Computed values

[DFT-HSE06] Cs2LuAuBr6 (space group Fm-3m): volume of the unit cell = 1422 Å³, number of atoms in the cell = 40
[rev-vdW-DF2] α-quartz-type gallium orthoarsenate (space group P3121): volume of the unit cell = 248.4 Å³, number of formula units Z = 3
[r2SCAN+rVV10] KYZnCl6 (space group P-31c): volume of the unit cell = 504.2 Å³, number of atoms in the cell = 18, volume per atom = 28.01 Å³
[r2SCAN+rVV10] FeGa2S5 (space group Pnma): volume of the unit cell = 644.5 Å³, number of formula units Z = 4
[SevenNet-l3i5+D3(BJ) (machine-learned potential)] Sr2HgO3 (space group I4/mmm): volume of the unit cell (Z = 2) = 196.4 Å³
[DFT-PBEsol] PtZn2Ge (space group P63/mmc): volume of the unit cell = 125.4 Å³, number of atoms in the cell = 8
[DFT-r2SCAN] VMoO5 (space group P4/n): volume of the unit cell = 184.4 Å³, number of atoms in the cell = 14
[DFT-r2SCAN] SrCuGe3 (space group Cmmm): volume of the unit cell = 409.6 Å³, number of atoms in the cell = 20